First-principles data

## Cu3(TeO3)2F2 [C2/m, monoclinic]
r2SCAN+rVV10 results
Cu-projected spin moment magnitude from a calculation with spin-orbit coupling: 0.64 μB

## Rb2NaPuO4 [P2/m, monoclinic]
r2SCAN+U results
Pu-projected spin moment magnitude from a calculation with spin-orbit coupling: 2.57 μB

## MgZrNiPt [F-43m, cubic]
r2SCAN meta-GGA results
Ni-projected spin moment magnitude from a calculation with spin-orbit coupling: 0.51 μB

## Rb2Ag2NpS4 [C2/m, monoclinic]
r2SCAN+rVV10 results
Np-projected spin moment magnitude from a calculation with spin-orbit coupling: 2.81 μB

## PuNi4Au [F-43m]
r2SCAN meta-GGA results
Pu-projected spin moment magnitude from a calculation with spin-orbit coupling: 4.21 μB
Ni-projected spin moment magnitude from a calculation with spin-orbit coupling: 0.44 μB
total m_s (with SOC): 3.06 μB per formula unit

## LaPuBr5 [P21/m, monoclinic]
r2SCAN+rVV10 results
Pu-projected spin moment magnitude from a calculation with spin-orbit coupling: 5.08 μB
total m_s (with SOC): 5.86 μB per formula unit

## MgMnPt2 [P4/mmm]
r2SCAN meta-GGA results
Mn-projected spin moment magnitude from a calculation with spin-orbit coupling: 4.08 μB

## Bi2CuMnSe5 [Cmc21, orthorhombic]
r2SCAN+rVV10 results
Mn-projected spin moment magnitude from a calculation with spin-orbit coupling: 4.07 μB
total m_s (with SOC): 3.99 μB per formula unit

## Nb3Co8Pt [P3m1]
r2SCAN meta-GGA results
Co-projected spin moment magnitude from a calculation with spin-orbit coupling: 1.81 μB
total m_s (with SOC): 13.69 μB per formula unit

## UCr2Al20 [Fd-3m, cubic]
r2SCAN meta-GGA results
U-projected spin moment magnitude from a calculation with spin-orbit coupling: 1.93 μB
Cr-projected spin moment magnitude from a calculation with spin-orbit coupling: 1.84 μB
total m_s (with SOC): 5.65 μB per formula unit

## HfNi4Rh [F-43m, cubic]
r2SCAN meta-GGA results
Ni-projected spin moment magnitude from a calculation with spin-orbit coupling: 0.43 μB
Rh-projected spin moment magnitude from a calculation with spin-orbit coupling: 0.41 μB
total m_s (with SOC): 1.68 μB per formula unit

## Bi2Cu2PuO4S2 [I4/mmm, tetragonal]
r2SCAN meta-GGA results
Pu-projected spin moment magnitude from a calculation with spin-orbit coupling: 3.63 μB
total m_s (with SOC): 3.88 μB per formula unit

## Li2Ca3PuO6 [C2/m, monoclinic]
r2SCAN meta-GGA results
Pu-projected spin moment magnitude from a calculation with spin-orbit coupling: 3.38 μB

## MnCoSn [Pmmn]
r2SCAN meta-GGA results
Mn-projected spin moment magnitude from a calculation with spin-orbit coupling: 3.68 μB
Co-projected spin moment magnitude from a calculation with spin-orbit coupling: 1.39 μB

## Rb2NpSi3O9 [P63/m, hexagonal]
r2SCAN meta-GGA results
Np-projected spin moment magnitude from a calculation with spin-orbit coupling: 2.49 μB
total m_s (with SOC): 2.87 μB per formula unit

## Ta2MnFe [P4/mmm, tetragonal]
r2SCAN meta-GGA results
Fe-projected spin moment magnitude from a calculation with spin-orbit coupling: 1.52 μB
total m_s (with SOC): 0.90 μB per formula unit

## ZnSnVF6 [P-31c]
r2SCAN+U results
V-projected spin moment magnitude from a calculation with spin-orbit coupling: 2.28 μB
total m_s (with SOC): 3.00 μB per formula unit

## BaNi2Sn2O7 [I4/mmm, tetragonal]
r2SCAN+U results
Ni-projected spin moment magnitude from a calculation with spin-orbit coupling: 1.68 μB

## GdPt2Sn [P63/mmc, hexagonal]
r2SCAN meta-GGA results
Gd-projected spin moment magnitude from a calculation with spin-orbit coupling: 7.04 μB
total m_s (with SOC): 7.23 μB per formula unit

## Ba2NpCl8 [C2/m, monoclinic]
r2SCAN+rVV10 results
Np-projected spin moment magnitude from a calculation with spin-orbit coupling: 2.76 μB
total m_s (with SOC): 2.88 μB per formula unit

## K3PuO4(OH)2·2H2O [P21/c, monoclinic]
r2SCAN meta-GGA results
Pu-projected spin moment magnitude from a calculation with spin-orbit coupling: 0.89 μB
total m_s (with SOC): 0.95 μB per formula unit

## RbAcMo2O7 [P4/mmm]
r2SCAN+U results
Mo-projected spin moment magnitude from a calculation with spin-orbit coupling: 0.40 μB

## Rb4CaNp3O12 [Im-3m]
r2SCAN meta-GGA results
Np-projected spin moment magnitude from a calculation with spin-orbit coupling: 0.90 μB

## Cs2LiAmAt6 [Fm-3m, cubic]
r2SCAN+rVV10 results
Am-projected spin moment magnitude from a calculation with spin-orbit coupling: 6.06 μB

## Pb2CuUS5 [Cmc21]
r2SCAN meta-GGA results
U-projected spin moment magnitude from a calculation with spin-orbit coupling: 1.11 μB

## Ca2CmNbO6 [Pc, monoclinic]
r2SCAN meta-GGA results
Cm-site μ_spin magnitude (incl. SO coupling): 6.16 μB

## NbFe4Pt [F-43m, cubic]
r2SCAN meta-GGA results
Nb-projected spin moment magnitude from a calculation with spin-orbit coupling: 0.81 μB
Fe-projected spin moment magnitude from a calculation with spin-orbit coupling: 2.60 μB
Pt-projected spin moment magnitude from a calculation with spin-orbit coupling: 0.26 μB
total m_s (with SOC): 9.20 μB per formula unit

## Y2CrIr3 [R-3m, rhombohedral]
r2SCAN meta-GGA results
Cr-projected spin moment magnitude from a calculation with spin-orbit coupling: 2.46 μB

## Fe2RhPt8 [C2/m, monoclinic]
r2SCAN meta-GGA results
Fe-projected spin moment magnitude from a calculation with spin-orbit coupling: 3.45 μB
Rh-projected spin moment magnitude from a calculation with spin-orbit coupling: 0.68 μB
Pt-projected spin moment magnitude from a calculation with spin-orbit coupling: 0.31 μB
total m_s (with SOC): 9.79 μB per formula unit

## LiPbRu2O8 [C2/m, monoclinic]
r2SCAN meta-GGA results
Ru-projected spin moment magnitude from a calculation with spin-orbit coupling: 0.58 μB
O-projected spin moment magnitude from a calculation with spin-orbit coupling: 0.12 μB
total m_s (with SOC): 2.98 μB per formula unit

## Ti2FeNiPt2Ga2 [P-4m2]
r2SCAN meta-GGA results
Fe-projected spin moment magnitude from a calculation with spin-orbit coupling: 2.30 μB

## U2ZrSe6 [C2/m, monoclinic]
r2SCAN+rVV10 results
U-projected spin moment magnitude from a calculation with spin-orbit coupling: 1.85 μB
total m_s (with SOC): 3.79 μB per formula unit